Calculated properties

Formula & Space group & Method & Result \\
\hline
ScCuAu$_{4}$Al$_{2}$ & R-3m, No. 166 & r²SCAN & Fermi-level DOS including spin-orbit effects 0.37 per eV per atom \\
C14 YOs$_{2}$ & - & r²SCAN & Fermi-level DOS including spin-orbit effects 0.98 per eV per atom; cohesion energy calculated with SO coupling 6.91 eV per atom \\
V$_{2}$Co$_{3}$Pt & Cmmm, No. 65 & r²SCAN & Fermi-level DOS including spin-orbit effects 0.68 per eV per atom; cohesion energy calculated with SO coupling 4.87 eV per atom \\
Pd$_{8}$AgBi$_{2}$ & Immm, No. 71 & r²SCAN & Fermi-level DOS including spin-orbit effects 0.43 per eV per atom \\